First-principles data

At the PBEsol+SOC level, Rb₂UBr₆ [Fm3̄m] (biaxially strained by +4.5% in the (001) plane, cell otherwise fixed) shows a net spin moment of 0.18 μ_B/atom.